Compound; Symmetry; Method; Remark; Magnetic moment per formula unit [μB]
Cs3(CO3)Cl; Pnma; r²SCAN+rVV10; -; 0.00
AgCuAl2Te4; I-4; HSEsol; -; 0.00
Ba2MnZn2As2O2; I4/mmm; r2SCAN; the magnetic order is undecided; 0.00
MnCoC; P21/c; r2SCAN; -; 3.65
SrCr3(P2O7)2; P2_1/c; r²SCAN+U; -; 0.00
ThMn2Ge2; I4/mmm; r2SCAN; -; 0.00
BYF; C2/m; HSE06; -; 0.00
VSi; Cmcm; r2SCAN; -; 0.00